Crystal  Space group  Theory  Result
FeAlCrO4  C2/c  r²SCAN+U shifted to the HSE06 gap  refractive index at long wavelengths 1.99; electronic permittivity 3.97; refractive index at 589 nm 2.05; birefringence at long wavelengths 0.057; birefringence at 589 nm 0.072; Abbe number 20
Ba2As3O6Br  P21/m  r²SCAN shifted to the HSE06 gap  refractive index at long wavelengths 1.85; electronic permittivity 3.42; refractive index at 589 nm 1.89; birefringence at long wavelengths 0.055; birefringence at 589 nm 0.060; Abbe number 31
Ba4PdP2  I-42d  r²SCAN+rVV10 shifted to the HSE06 gap  refractive index at long wavelengths 3.34; electronic permittivity 11.1; refractive index at 589 nm 4.03; birefringence at long wavelengths 0.564; birefringence at 589 nm 0.624; onset of direct absorption at 1 per μm 0.99 eV
C9H14N2O6  P21  r²SCAN+rVV10 shifted to the HSE06 gap  refractive index at long wavelengths 1.63; electronic permittivity 2.65; refractive index at 589 nm 1.65; birefringence at long wavelengths 0.194; birefringence at 589 nm 0.208; Abbe number 47
Cs2PbBr3Cl  Immm  r²SCAN shifted to the HSE06 gap + SOC  refractive index at long wavelengths 1.91; electronic permittivity 3.64; refractive index at 589 nm 2.18; birefringence at long wavelengths 0.116; birefringence at 589 nm 0.462; onset of direct absorption at 1 per μm 2.06 eV
Tl3Sc2PuS6  C2/m  r²SCAN shifted to the HSE06 gap  refractive index at long wavelengths 2.67; electronic permittivity 7.12; refractive index at 589 nm 2.93; birefringence at long wavelengths 0.033; birefringence at 589 nm 0.048; onset of direct absorption at 1 per μm 2.34 eV
Rb2MgCdAs2  P-4m2  r²SCAN+rVV10 shifted to the HSE06 gap  refractive index at long wavelengths 2.73; electronic permittivity 7.45; refractive index at 589 nm 3.09; birefringence at long wavelengths 0.137; birefringence at 589 nm 0.038; onset of direct absorption at 1 per μm 1.31 eV
Na2Co(H2P2O7)2·4H2O  P21/m  r²SCAN+U+rVV10 shifted to the HSE06 gap  refractive index at long wavelengths 1.52; electronic permittivity 2.32; refractive index at 589 nm 1.53; birefringence at long wavelengths 0.043; birefringence at 589 nm 0.044; Abbe number 78